DFT results

Formula & Symmetry & Theory & Mean distance from the Ge site to its 6 nearest neighbours [Å] \\
\hline
Ge3Sn2S3Te2 & Cm & DFT-PBEsol & 2.832 \\